First-principles data

Q: What does r²SCAN give for La2Mg7 [R-3m]?
A: The interband ε_2 at 0.5 eV is 82, the interband ε_2 at 0.75 eV is 62, the interband ε_2 at 1 eV is 38, the interband ε_2 at 1.25 eV is 31, the interband ε_2 at 1.5 eV is 29 and the interband ε_2 at 2 eV is 17.